DFT (r2SCAN) predicts that Be2Ga2Te5 (space group C2) has a unit cell volume of 498.4 Å³ and a number of formula units Z of 2.
DFT (r2SCAN) gives Ti$_2$V$_2$Al$_3$ (space group Cmmm, #65) a volume of the unit cell (14 atoms) of 210.7 Å³.
SevenNet-l3i5 (machine-learned potential) gives Pb3Hf2O7 (space group I4/mmm) a volume of the unit cell of 365.3 Å³ and a number of formula units Z of 2.
PET-OMat-S (machine-learned potential) gives TiRuPd$_2$Si$_5$ (space group P3m1, #156) a cell volume of 144.7 Å³ and a number of formula units Z of 1.